crystal, symmetry, case, functional, remark, result
monoclinic AuInZrTe₃, P2₁/m, -, r2SCAN+rVV10, -, gap slope with pressure -67.3 meV/GPa; computed gap slope with log volume 2.29 eV; computed least direct gap slope with log volume 1.95 eV; hydrostatic bulk modulus 34.1 GPa
tetragonal ordered KIn₀.₅Ga₀.₅S₂, I4̄, -, SCAN, doubtful: it includes the strain energy of another functional's geometry, formation energy -1.17 eV/atom
rhombohedral K₃Y₃SnS₈, R3̄m, -, r2SCAN+rVV10, -, electron mass (in the ab plane) 0.28 m_e; electron mass (along c) 1.4 m_e
BaFe2Se3, Pm, at 300 K, r2SCAN+rVV10, -, median speed (heat carriers along the worst direction) 0.69 km/s; median lifetime (heat carriers along the worst direction) 2.2 ps